We ran PBEsol on ZnLa3N (#123) and found that its unit cell volume (5 atoms) is 116.9 Å³.
When ZnRu2B (#187) is calculated with r2SCAN, the cell volume V is 47.72 Å³ and the number of atoms in the cell is 4.
When PtSeO4 (#82) is calculated with r2SCAN, the unit cell volume is 162.0 Å³, the number of formula units Z is 2 and the volume per atom is 13.50 Å³.
We ran r2SCAN on MgNaAs (#129) and found that its unit cell volume is 136.4 Å³ and its number of atoms in the cell is 6.
We ran PET-OMat-S (machine-learned potential) on Fe4Ca2B4ON (#65) and found that its volume of the conventional unit cell is 284.6 Å³ and its number of formula units Z is 2.
When Ni3ErSi2 (#191) is calculated with PET-OMat-S (machine-learned potential), the unit cell volume (Z = 1) is 82.51 Å³.
We ran r2SCAN+U on Co2NiSrO6 (#162) and found that its volume of the conventional unit cell (Z = 1) is 120.2 Å³.
We ran GFN1-xTB (tight binding) on AlGa3N4 (#156) and found that its conventional cell volume is 102.5 Å³, its number of formula units Z is 1 and its volume per atom is 12.82 Å³.